First-principles data

K6TaAs4 [No. 186] was studied in r2SCAN+rVV10, where its cell volume equals 750.6 Å³ and its number of atoms in the cell equals 22.
Within r²SCAN, α-PbO2-type GeO2 [Pbcn] is found to have a cell volume V (Z = 4) of 110.0 Å³ and a volume per atom of 9.171 Å³.
V2TaNb2C5 [No. 12] was studied in PET-OMat-S (machine-learned potential), where its unit cell volume equals 210.9 Å³ and its number of atoms in the cell equals 20.
Within r²SCAN, Pb5C4Ge [Imm2] is found to have a volume of the unit cell (Z = 2) of 419.4 Å³.
Within optB88-vdW, SnSi2Ge3 [No. 44] is found to have a unit cell volume of 294.4 Å³ and a number of atoms in the cell of 12.
Within r²SCAN, Hf2ZrC3 [C2/m] is found to have a cell volume V of 151.8 Å³ and a number of formula units Z of 2.
Within r²SCAN, MgNbO3 [No. 161] is found to have a conventional cell volume (hexagonal axes, Z = 6) of 332.4 Å³.
RuCuAl4 [P4/mmm] was studied in GGA-PBEsol, where its conventional cell volume equals 97.26 Å³ and its number of atoms in the cell equals 6.
Within GGA-PBE, CoRhAs [Pnma] is found to have a cell volume V (Z = 4) of 157.9 Å³ and a volume per atom of 13.16 Å³.
Sr2TiSnO6 [No. 225] was studied in PW91, where its unit cell volume equals 518.7 Å³ and its number of formula units Z equals 4.
Within DFT-LDA, ZrTeSe2S2 [P-1] is found to have a cell volume V (Z = 2) of 285.4 Å³.
Dy2BC [No. 12] was studied in r²SCAN, where its cell volume equals 302.1 Å³ and its number of atoms in the cell equals 16.
D022 niobium trialuminide [No. 139] was studied in r²SCAN, where its unit cell volume (Z = 2) equals 125.8 Å³.
ZrCuBe [No. 194] was studied in r²SCAN, where its cell volume equals 87.96 Å³ and its number of formula units Z equals 2.
Within r²SCAN, Ni4CuAgIn6 [P2/m] is found to have a conventional cell volume of 217.7 Å³, a number of atoms in the cell of 12 and a volume per atom of 18.14 Å³.
Mg3ZnO4 [No. 221] was studied in r2SCAN+rVV10, where its conventional cell volume equals 74.80 Å³ and its number of formula units Z equals 1.
In3O4F [P-3] was studied in optB86b-vdW, where its cell volume (Z = 6) equals 635.5 Å³ and its volume per atom equals 13.24 Å³.
CClN [No. 44] was studied in DFT-LDA, where its unit-cell volume equals 113.7 Å³, its number of atoms in the cell equals 6 and its volume per atom equals 18.95 Å³.
Cu2PdCl4 [No. 12] was studied in HSEsol, where its unit cell volume equals 289.5 Å³, its number of formula units Z equals 2 and its volume per atom equals 20.68 Å³.
Ta3NbW2Ag2 [No. 25] was studied in GGA-PBEsol, where its unit cell volume (8 atoms) equals 135.7 Å³.
FeB-type lanthanum monosilicide was studied in GGA-PBEsol, where its unit-cell volume equals 198.1 Å³ and its number of formula units Z equals 4.
BaSc2S3 [No. 164] was studied in r²SCAN, where its unit cell volume equals 129.0 Å³ and its number of atoms in the cell equals 6.
InGa3Al2Sb6 [No. 25] was studied in r²SCAN, where its conventional cell volume (Z = 1) equals 360.6 Å³.
Within SevenNet-l3i5 (machine-learned potential), Mn2SeTe [No. 59] (remark: not the ground state) is found to have a unit cell volume of 176.0 Å³ and a number of formula units Z of 2.
Within WC, Cu2GaAl3 [No. 115] is found to have a unit-cell volume (6 atoms) of 94.46 Å³ and a volume per atom of 15.74 Å³.
Within AM05, Al4PAs3 [No. 25] is found to have a unit cell volume of 178.8 Å³, a number of atoms in the cell of 8 and a volume per atom of 22.35 Å³.
calcium metatantalate [No. 146] was studied in r²SCAN, where its volume of the conventional unit cell (hexagonal axes) equals 354.2 Å³ and its number of atoms in the cell equals 27.
Within GGA-PBEsol, PrNi2In [No. 51] is found to have a volume of the unit cell of 141.9 Å³ and a number of formula units Z of 2.
MgZnAl4O8 [F-43m] was studied in rigid-ion Morse (force field), where its unit-cell volume equals 523.9 Å³, its number of formula units Z equals 4 and its volume per atom equals 9.356 Å³.
sodium iron trifluoride [No. 63] was studied in MACE-MPA-0 (machine-learned potential) (remark: doubtful: it relaxed to a cell whose proportions differ from the given one's by over 8%), where its cell volume V equals 255.7 Å³ and its number of atoms in the cell equals 20.
Within r²SCAN, Heusler DyAg2In is found to have a unit cell volume of 333.3 Å³ and a number of atoms in the cell of 16.
fcc wolfram was studied in GGA-PBE, where its unit cell volume equals 65.65 Å³ and its number of atoms in the cell equals 4.